With r2SCAN with HSE06 band edges, we obtain for a Ga_Se center in monoclinic Ga2Se3 (lattice site 4a (0.13 0.41 0.36), growth environment most favourable for its incorporation) (remark: further charges may be stable) a formation energy at the VBM for charge state +3 of 0.75 eV, a formation energy at the VBM for charge state +1 of 1.06 eV, a formation energy at the VBM for charge state 0 of 2.32 eV, a formation energy at the VBM for charge state -1 of 3.79 eV and a formation energy at the VBM for charge state -2 of 6.16 eV.
With r2SCAN with HSE06 band edges, we obtain for a Ga_Cu center in hexagonal silver copper gallium oxide (AgCuGa2O4) (P-6m2) (at the allowed chemical potentials that minimize its formation energy) (remark: further charges may be stable) a formation energy at the VBM for charge state +2 of 1.38 eV, a formation energy at the VBM for charge state +1 of 2.00 eV and a formation energy at the VBM for charge state 0 of 3.23 eV.
Calculations on a Fe_Mg center in monoclinic magnesium zinc sulfide (Mg2ZnS3) (Cc) (lattice site 4a (0 0.08 0), growth environment most favourable for its incorporation) with r2SCAN with HSE06 band edges yield a formation energy at the VBM for charge state +1 of -1.31 eV, a formation energy at the VBM for charge state 0 of 0.26 eV and a formation energy at the VBM for charge state -1 of 3.90 eV.
Calculations on a Ho_Ba center in monoclinic Ba2GeO4 (P2_1/c) (at (0.04, -0.0, 0.3), Wyckoff 4e, for the growth condition that minimizes the defect's E_f) with r2SCAN with HSE06 band edges yield a formation energy at the VBM for charge state +1 of -2.84 eV and a formation energy at the VBM for charge state -1 of 5.49 eV.
Calculations on a Cl_Se center in triclinic Bi4(P2Se6)3 (P-1) (2i site at (0.17, 0.78, 0.3), under the growth conditions most favorable for the defect) with r2SCAN+rVV10 with HSE06 band edges yield a formation energy at the VBM for charge state +1 of -0.54 eV and a formation energy at the VBM for charge state -1 of 2.35 eV.
Calculations on a Br_S center in orthorhombic Nb2PS10 (P2_12_12) (growth environment most conducive to this defect, lattice site 4c (0.19, 0.72, 0.07)) with r2SCAN+rVV10 with HSE06 band edges yield a formation energy at the VBM for charge state +1 of 1.31 eV, a formation energy at the VBM for charge state 0 of 1.95 eV and a formation energy at the VBM for charge state -1 of 2.69 eV.
With r2SCAN+rVV10 with HSE06 band edges, we obtain for a Vac_Mg center in monoclinic magnesium zinc telluride (Mg2ZnTe3) (Cc) (lattice site 4a (0 0.08 0), growth environment most favourable for its incorporation) a formation energy at the VBM for charge state +2 of 1.57 eV, a formation energy at the VBM for charge state -1 of 2.62 eV and a formation energy at the VBM for charge state -2 of 3.97 eV.
Calculations on a Cl_S center in hexagonal cadmium sulfide (CdS) (P6_3mc) (lattice site 2a (0 0 0.13), growth environment most favourable for its incorporation) with r2SCAN+rVV10 with HSE06 band edges yield a formation energy at the VBM for charge state +1 of -1.26 eV and a formation energy at the VBM for charge state 0 of 0.88 eV.
With r2SCAN+rVV10 with HSE06 band edges, we obtain for a Vac_O center in orthorhombic C6H7BrO3 (P2_12_12_1) (4a site at x = 0.18, y = 0.53, z = 0.74, in equilibrium with the competing phases the host would decompose into) (remark: Its formation energy is below zero at every Fermi level, so either the crystal takes up this defect in bulk, or a competing phase that would limit it isn't listed) a formation energy at the VBM for charge state 0 of -1.23 eV and a formation energy at the VBM for charge state -1 of 4.49 eV.
With r2SCAN with HSE06 band edges, we obtain for As on P's site in CdP2 (Pna21) (site 4a at 0.12 0.44 0.35, in the growth that favours it most) a formation energy at the VBM for charge state +2 of 1.04 eV and a formation energy at the VBM for charge state 0 of 0.13 eV.
With r2SCAN+rVV10 with HSE06 band edges, we obtain for a Ga_Te center in chalcopyrite CuGaTe2 (at the allowed chemical potentials that minimize its formation energy) a formation energy at the VBM for charge state -1 of 2.72 eV, a formation energy at the VBM for charge state -2 of 3.91 eV and a formation energy at the VBM for charge state -3 of 5.52 eV.
Calculations on a Zr_Hf center in hexagonal potassium hafnium hydride (K2HfH6) (P-62m) (in equilibrium with the host's decomposition products) with r2SCAN with HSE06 band edges (remark: further charges may be stable) yield a formation energy at the VBM for charge state 0 of 0.36 eV, a formation energy at the VBM for charge state -1 of 5.17 eV and a formation energy at the VBM for charge state -2 of 10.95 eV.
With r2SCAN with HSE06 band edges, we obtain for a Sn_In center in monoclinic barium indium oxide (BaIn2O4) (P2_1/c) (at (0.08, 0.24, 0.19), Wyckoff 4e, for the growth condition that minimizes the defect's E_f) a formation energy at the VBM for charge state +1 of -2.20 eV and a formation energy at the VBM for charge state 0 of 0.49 eV.
Calculations on a Cl_O center in orthorhombic RbH2PO2 (Pnma) (in equilibrium with the host's decomposition products) with r2SCAN with HSE06 band edges (remark: further charges may be stable) yield a formation energy at the VBM for charge state +1 of -1.04 eV, a formation energy at the VBM for charge state 0 of 2.57 eV and a formation energy at the VBM for charge state -1 of 6.21 eV.
With r2SCAN with HSE06 band edges, we obtain for an As_P center in orthorhombic LaSi2P6 (Cmc2_1) (Wyckoff position 8b at (0.21, 0.12, 0.04), most favourable chemical potential limit for the defect) (remark: further charges may be stable) a formation energy at the VBM for charge state 0 of -0.04 eV.
Calculations on a Ga_i center in orthorhombic yttrium gallium sulfide (YGaS3) (Ama2) (at the allowed chemical potentials that minimize its formation energy) with r2SCAN+rVV10 with HSE06 band edges (remark: further charges may be stable) yield a formation energy at the VBM for charge state +3 of -2.50 eV, a formation energy at the VBM for charge state +2 of -1.61 eV and a formation energy at the VBM for charge state +1 of -0.93 eV.